Computed values

Task: estimate the DFT-r2SCAN result for calcium rhodium tin antimonide (Ca2Rh4Sn3Sb) [P-4m2].
Answer: quadrupole coupling size (Sb) 174 MHz and highest NQR line (Sb) 52.1 MHz

Task: estimate the r2SCAN+rVV10 result for copper manganese indium selenide (CuMnInSe3) [Cm].
Answer: quadrupole coupling size (Mn) 9.62 MHz, highest NQR line (Mn) 2.63 MHz, field gradient Vzz (In) -4.69 ×10²¹ V/m², field gradient's asymmetry (In) 0.71, quadrupole coupling size (In) 87.5 MHz and highest NQR line (In) 14.0 MHz

Q: What does r2SCAN+rVV10 give for LaMgInSe3 [Cmcm]?
A: The quadrupole coupling size (Mg) is 6.18 MHz, the highest NQR line (Mg) is 1.83 MHz, the field gradient Vzz (In) is -2.01 ×10²¹ V/m², the field gradient's asymmetry (In) is 0.73, the quadrupole coupling size (In) is 37.6 MHz and the highest NQR line (In) is 5.98 MHz.

Q: What does DFT-r2SCAN give for Mg2CrRh5B2 [P4/mbm]?
A: The quadrupole coupling size (Cr) is 8.90 MHz, the highest NQR line (Cr) is 4.45 MHz, the field gradient Vzz (B) is 0.29 ×10²¹ V/m², the field gradient's asymmetry (B) is 0.61, the quadrupole coupling size (B) is 0.282 MHz and the highest NQR line (B) is 0.149 MHz.